First-principles data

| Crystal | Symmetry | Case | Method | Remark | Result | experiment |
|---|---|---|---|---|---|---|
| RhIrZnSn | F-43m | - | r²SCAN | - | interband ε2 (0.5 eV) 23; interband ε2 (0.75 eV) 25; interband ε2 (1 eV) 22; interband ε2 (1.25 eV) 20; interband ε2 (1.5 eV) 18; interband ε2 (2 eV) 16 | - |
| NaK2Br3 | I4/mmm | keeping the NaK2Cl3 lattice | HSE06+BSE | - | binding energy of the lowest direct exciton 0.758 eV; energy of the lowest bright exciton 5.069 eV; refractive index at 589 nm with excitons 1.871 | - |
| ordered Ge0.1875Si0.8125 | P1 | - | r2SCAN + SOC | The undoped crystal's own electrons and holes change the coefficient by 10 μV/K or more up to 10¹⁹ per cm³ at 900 K, and the second set's often at heavier doping and lower temperature too. Those values hang on the gap, and on giving electrons and holes the same relaxation time. r2SCAN usually makes a gap too narrow. HSE06 gives these bands a gap of 1.06 eV | undoped conductivity over relaxation time (best conducting, 600 K) 0.011 ×10¹⁸ per Ω m s; undoped conductivity over relaxation time (best conducting, 900 K) 0.21 ×10¹⁸ per Ω m s; undoped conductivity over relaxation time (second, 600 K) 0.010 ×10¹⁸ per Ω m s; undoped conductivity over relaxation time (second, 900 K) 0.20 ×10¹⁸ per Ω m s; undoped conductivity over relaxation time (third, 600 K) 0.0097 ×10¹⁸ per Ω m s; undoped conductivity over relaxation time (third, 900 K) 0.19 ×10¹⁸ per Ω m s | - |
| K3Na2IrO6 | C2/m | - | r²SCAN | - | mean field temperature 143 K; Curie Weiss temperature 143 K; magnon bandwidth 67 meV | - |
| MoSi5C6 | P3m1 | - | GGA-PBEsol | without LO-TO splitting | highest zone-center phonon 884 cm-1 | - |
| cesium aluminum chloride | Pnma | hole transport | r2SCAN + SOC | The holes are so heavy that they may hop rather than move in bands, which the calculation assumes | Seebeck coefficient at 900 K (doping 1e+18 per cm³) 819 μV/K; Seebeck coefficient at 900 K (doping 1e+19 per cm³) 620 μV/K; Seebeck coefficient at 900 K (doping 1e+20 per cm³) 422 μV/K; Seebeck coefficient at 900 K (doping 1e+21 per cm³) 226 μV/K | - |
| Zr2NiAs2 | P63/mmc | - | HSE06 + SOC | - | undoped conductivity over relaxation time (a, 300 K) 130 ×10¹⁸ per Ω m s; undoped conductivity over relaxation time (a, 600 K) 130 ×10¹⁸ per Ω m s; undoped conductivity over relaxation time (a, 900 K) 130 ×10¹⁸ per Ω m s; undoped conductivity over relaxation time (c, 300 K) 130 ×10¹⁸ per Ω m s; undoped conductivity over relaxation time (c, 600 K) 130 ×10¹⁸ per Ω m s; undoped conductivity over relaxation time (c, 900 K) 140 ×10¹⁸ per Ω m s | - |
| pyrite-type CdSe2 | - | - | r2SCAN+rVV10 | - | density 6.14 g/cm³; energy above competing phases 18 meV/atom; cohesive energy 2.71 eV/atom | - |
| In2Al2SnTe4 | C2 | - | r2SCAN+rVV10 | - | density 5.03 g/cm³; energy above competing phases 17 meV/atom; cohesive energy 3.30 eV/atom | - |
| ScBrI2 | C2/m | P = 1.5 GPa | rVV10 | - | lowest optical phonon at the zone centre (negative if imaginary) 43.34 cm⁻¹ | - |
| FeAlW2O8 | P-1 | - | r2SCAN+U | - | largest spin moment within a sphere 3.87 μB; best other order less best altermagnet -41 meV per magnetic atom | - |
| Rb3La2PmSe6 | C2/m | - | r2SCAN+rVV10 shifted to the HSE06 gap | - | refractive index at 589 nm (perpendicular to the ab plane) 2.28; refractive index at 589 nm (along b) 2.44; refractive index at 589 nm (along a) 2.44 | - |
| YbRuIrGe2 | I-4m2 | - | r²SCAN | - | field gradient's asymmetry (Ru) 0.00; field gradient Vzz (Ge) 5.39 ×10²¹ V/m²; field gradient's asymmetry (Ge) 0.44 | - |
| Au3Sn3Sb | P21/m | 119Sn Mössbauer effect | r²SCAN | - | mean isomer shift against CaSnO3 or SnO2 2.46 mm/s | - |
| LiBeN | P21/c | - | r²SCAN | - | bulk modulus 99 GPa | - |
| Y3MnCo3 | C2/m | - | r²SCAN | - | magnetic moment 0.00 μB/atom | - |
| trigonal selenium | P3121 | P = 4 GPa | rev-vdW-DF2 | doubtful: the gap is so narrow that the bands may be crossed or inverted | computed band gap 0.12 eV | Se (P3121) at ambient pressure: band gap 1.8 eV (0 K) |
| BaCuSi(110) slab | P213 | terminated by 2 Ba, with BaCuSi beneath | r²SCAN | - | work function 1.93 eV | - |
| cubic perovskite caesium cadmium bromide(110) slab | - | - | r2SCAN+rVV10 | - | surface energy 0.31 J/m2 | - |
| MnPtNi4 | Cmmm | -0.75% uniaxial strain along [100] | r²SCAN | - | magnetic moment 1.16 μB/atom | - |
| CuIn2Te4 | C2/m | - | r2SCAN+rVV10 | - | unscreened plasma energy of free electrons 2.53 eV; least unscreened plasma energy over polarisations 0.95 eV; lowest plasmon 15.09 eV; sunlight absorbed by an opaque piece 61 %; daylight through a 10 nm film 38 %; width of hyperbolic range 0.19 eV | - |
| lanthanum pentaphosphide(001) slab | P21/m | La-terminated, with P beneath, from the bulk band edges | r²SCAN | - | surface ionization energy 3.51 eV | - |
| SnO on BiOI | - | - | r2SCAN+rVV10 with HSE06 band edges | this method failed a lab check: barrier for holes | hole barrier from the lower sheet into the upper -0.684 eV | - |
| K3NaW2O8 | C2/c | holes | r2SCAN + SOC | The holes are so heavy that they may hop rather than move in bands, which the calculation assumes | highest power factor over relaxation time (300 K) 9.5 ×10¹⁰ W/(m K² s); highest power factor over relaxation time (600 K) 9.6 ×10¹⁰ W/(m K² s); highest power factor over relaxation time (900 K) 8.9 ×10¹⁰ W/(m K² s) | - |
| TaCr2 | Fd-3m | Ru substituting for Cr, 1 in 16 | r²SCAN | - | density of states within about 0.4 eV of the Fermi level 1.036 states/eV per atom | - |
| 4H-silicon carbide | - | fluorine at an interstitial site paired with a carbon interstitial (F_{i}–C_{i}) | HSE | the host may rearrange around C_i–F_i(+1) | net spin moment (charge +1) 0 μB | - |
| Y4ZnN3 | P63/mmc | neutral Y-on-Zn antisite, 48-atom cell | r²SCAN | - | density of states within about 0.4 eV of the Fermi level 0.422 states/eV per atom | - |
| Rb4MoF10 | Cm | - | HSE | - | computed band gap 2.57 eV | - |
| AlSnSe | R-3m | - | r2SCAN+rVV10 | - | interband ε2 (3 eV) 4.1; interband ε2 (5 eV) 13 | - |
| CdSO4·H2O | P21/c | oxygen interstitial (O_{i}) | r2SCAN with HSE06 band edges | - | transition level above valence band (+1/0) 1.05 eV; transition level below conduction band (+1/0) 4.57 eV; transition level above valence band (0/-1) 3.16 eV; transition level below conduction band (0/-1) 2.46 eV; transition level above valence band (-1/-2) 4.00 eV; transition level below conduction band (-1/-2) 1.62 eV | - |
| Ba2AgIn | P4/mmm | - | r²SCAN | - | absorption of a small sphere in water (400 to 700 nm) 30 μm²/μm³; absorption of a small sphere in water (700 to 1350 nm) 9.0 μm²/μm³ | - |
| Sc3GaO | P63/mmc | - | r²SCAN | - | magnetisation 0.18 T; spin polarisation at Fermi level -27 % | - |